Simulation summary

- Ru5FeSi4 [P4/mmm, tetragonal]: AM05 (remark: not the ground state) net magnetic moment 3.68 μB per formula unit
- double perovskite strontium magnesium tungstate [I4/m, tetragonal]: HSE magnetic moment per formula unit 0.00 μB
- CoMg4STe4 [I-4, tetragonal]: rVV10+SOC (remark: another spin order may be lower) total magnetic moment 2.92 μB per formula unit
- FeLi2O3 [Cmc21, orthorhombic]: DFT-LDA net moment 0.00 μB/formula unit
- SnGd2O5 [Cm, monoclinic]: r2SCAN+rVV10 (remark: the magnetic order is undecided) magnetic moment per formula unit 0.00 μB
- antiperovskite Co3FeN: LDA (VWN) total spin moment 7.18 μB per formula unit
- MoLiSbO6 [Pna21, orthorhombic]: r²SCAN total magnetic moment per formula unit 0.00 μB
- SnZr4Ca4Ge7O28 [P1, triclinic]: r²SCAN magnetic moment 0.00 μB per formula unit
- Mn2CeSi2 [I4/mmm, tetragonal]: r²SCAN (remark: the magnetic order is undecided) total spin moment 1.03 μB per formula unit
- AlThSbO6 [P312]: r²SCAN net moment 0.00 μB/formula unit
- Li2MgBi [Fm-3m]: r²SCAN net magnetic moment 0.00 μB/formula unit
- lithium iron(II) chloride [Cmmm, orthorhombic]: r²SCAN net moment 0.00 μB/formula unit
- Rb4NaLu3Ta2O12 [P2]: r2SCANh total magnetic moment per formula unit 0.00 μB
- TlNbF8 [P-1]: r2SCAN+rVV10 magnetic moment 0.00 μB per formula unit
- Nb4Ta3B2C6 [P-3m1, trigonal]: r²SCAN total magnetic moment 0.00 μB/formula unit
- InPtMn [P63/mmc, hexagonal]: GGA-PBEsol net magnetic moment 3.92 μB/formula unit
- Mn2Pu [P63/mmc, hexagonal]: GGA-PBEsol (remark: doubtful: the run may have ended in a false, metastable or unconverged electronic or spin state) total spin moment 0.41 μB per formula unit
- TlBSe2 [C2/m, monoclinic]: GGA-PBE net magnetic moment 0.00 μB per formula unit
- Fe2Y3B2N3 [I4/mmm, tetragonal]: optB86b-vdW+SOC net moment per formula unit 2.34 μB
- VTaSe5 [I4mm, tetragonal]: PBEsol+U (remark: another spin order may be lower) net magnetic moment 1.04 μB per formula unit
- Au2HoSi2 [I4/mmm, tetragonal]: GGA-PBEsol (remark: 4f moments left out) net moment 0.00 μB/formula unit
- ThNF [P-3m1]: r2SCAN+D4 net moment 0.00 μB/formula unit
- Ir2CoSeS3 [R-3m, rhombohedral]: r2SCAN+rVV10 total magnetic moment 0.00 μB per formula unit
- MnGe4 [Im-3m, cubic]: TPSS (remark: another spin order may be lower) net moment 2.94 μB per formula unit